* triclinic Ag₂MoO₄ (P1̄): r2SCAN meta-GGA unit cell volume (28 atoms) 398.4 Å³, volume per atom 14.23 Å³
* trigonal TeAsCl (P3m1): rVV10 unit cell volume (3 atoms) 82.50 Å³
* tetragonal Pt₈Ni (I4/mmm): EAM (force field) unit cell volume 261.6 Å³, number of atoms in the cell 18
* trigonal In₂GaP₃ (P3m1): GFN1-xTB (tight binding) unit cell volume (Z = 2) 299.0 Å³